Calculated properties

TmGa2Te3 (Immm) by r²SCAN (remark: 4f moments left out) → net magnetic moment μ 0.0 Bohr magnetons per atom
MnFe (Pmma) by r²SCAN → net magnetic moment μ 0.0 Bohr magnetons per atom
BaCoTeO6 (C2) by r²SCAN+U → net magnetic moment μ 0.0 Bohr magnetons per atom
CsNb6P3S6 (P-62m) by r²SCAN+rVV10 → net magnetic moment μ 0.0 Bohr magnetons per atom